First-principles data

Task: estimate the r2SCAN+U result for Mg3V2O8 (Cmce, orthorhombic).
Answer: unit-cell volume 572.0 Å³ and number of formula units Z 4

Q: What does BEEF-vdW give for Cs4Ge(P2Se6)2 (Pca21)?
A: The unit-cell volume is 3062 Å³ and the number of formula units Z is 4.

Task: estimate the optB88-vdW result for beta-Ga2O3.
Answer: unit-cell volume (Z = 4) 217.0 Å³

Q: What does r2SCAN+rVV10 give for C11H12Cl2N2S2 (Fdd2, orthorhombic)?
A: The unit-cell volume (Z = 8) is 2550 Å³.

Task: estimate the r2SCAN+rVV10 result for Y2Ga2I5Cl3 (P1, triclinic).
Answer: unit-cell volume 441.4 Å³ and number of formula units Z 1

Q: What does DFT-r2SCAN give for Sm2Bi4O9 (P2/m)?
A: The unit-cell volume (15 atoms) is 262.5 Å³ and the volume per atom is 17.50 Å³.

Task: estimate the MACE-MPA-0 (machine-learned potential) result for L10 PtZn (P4/mmm).
Answer: unit-cell volume 29.16 Å³ and number of formula units Z 1

Q: What does DFT-r2SCAN give for YGa2AlN4 (I-4, tetragonal)?
A: The unit-cell volume is 201.9 Å³ and the number of atoms in the cell is 16.